Calculated properties

formula & symmetry & method & remark & Seebeck coefficient along the most conductive principal axis at 300 K without doping [μV/K] & Seebeck coefficient along the most conductive principal axis at 600 K without doping [μV/K] & Seebeck coefficient along the most conductive principal axis at 900 K without doping [μV/K] & Seebeck coefficient S of the undoped material at 300 K along the axis of second-highest conductivity [μV/K] & Seebeck coefficient S of the undoped material at 600 K along the axis of second-highest conductivity [μV/K] & Seebeck coefficient S of the undoped material at 900 K along the axis of second-highest conductivity [μV/K] \\
\hline
monoclinic Ag2HgGeTe3Se & Cm & r²SCAN + spin-orbit coupling & The undoped crystal's own electrons and holes change the coefficient by 10 μV/K or more up to 10¹⁸ per cm³ at 300 K, up to 10¹⁹ at 600 K and up to 10²⁰ at 900 K, and the second set's often at heavier doping and lower temperature too. Those values, of which some even have their sign reversed, hang on the gap, and on giving electrons and holes the same relaxation time. r2SCAN usually makes a gap too narrow. HSE06 gives these bands a gap of 0.38 eV & -21 & -73 & -93 & -42 & -75 & -130 \\